Calculated properties

Formula, Symmetry, experiment, Functional, Melting point [K], Heat of fusion by a potential corrected by DFT [kJ/mol], Change of volume on melting by a potential corrected by DFT [%]
TlCu2Se2, P-3m1, -, "PET-MAD corrected by r2SCAN+rVV10, by thermodynamic integration", 684, 44.5, 4.5
rock-salt zirconium nitride (ZrN), -, melting point 2985 °C (cubic), "PET-MAD corrected by r2SCAN, by thermodynamic integration", 3799, 126.0, 26.3